DFT results

Task: estimate the r2SCAN result for Pd5Te2 [No. 15].
Answer: resistivity–mean free path product along the worst axis 25.5 ×10⁻¹⁶ Ω m²

Task: estimate the r2SCAN result for CoRh2Ir2 [No. 71].
Answer: resistivity–mean free path product along the worst axis 10.3 ×10⁻¹⁶ Ω m²

Q: What does r2SCAN give for Y2Zn3Si [Pmm2]?
A: The resistivity–mean free path product along the worst axis is 22.4 ×10⁻¹⁶ Ω m².

Task: estimate the r2SCAN result for Pd2CuAg [No. 166].
Answer: resistivity–mean free path product along the worst axis 14.4 ×10⁻¹⁶ Ω m²

Task: estimate the r²SCAN+rVV10 result for Hf4SiTe5 [No. 12].
Answer: resistivity–mean free path product along the worst axis 77.5 ×10⁻¹⁶ Ω m²

Q: What does r²SCAN+rVV10 give for Y4In3Te8 [No. 12]?
A: The resistivity–mean free path product along the worst axis is 130 ×10⁻¹⁶ Ω m².

Q: What does r2SCAN give for Ti4NiIr3 [No. 139]?
A: The resistivity–mean free path product along the worst axis is 10.9 ×10⁻¹⁶ Ω m².

Q: What does r2SCAN give for ScCu3 [No. 166]?
A: The resistivity–mean free path product along the worst axis is 12.0 ×10⁻¹⁶ Ω m².

Q: What does r2SCAN give for Zn6Ga5Al [No. 12]?
A: The resistivity–mean free path product along the worst axis is 13.4 ×10⁻¹⁶ Ω m².

Q: What does r2SCAN give for Zn2Ga3Al [No. 11]?
A: The resistivity–mean free path product along the worst axis is 33.3 ×10⁻¹⁶ Ω m².

Task: estimate the r2SCAN result for La4Ir [No. 64].
Answer: resistivity–mean free path product along the worst axis 31.7 ×10⁻¹⁶ Ω m² and degree of transport spin polarisation 9 %

Q: What does r2SCAN give for Y2ScCu4Ge4 [No. 71]?
A: The resistivity–mean free path product along the worst axis is 50.7 ×10⁻¹⁶ Ω m².